First-principles data

MnCe₃Rb₄S₈ (space group R3̄m, No. 166) | r2SCAN+rVV10 | magnetisation 0.15 T | spin polarisation at Fermi level 33 %
Zn$_4$Au$_5$Si (space group P4/mmm, #123) | LAK | theoretical band gap 0.0 eV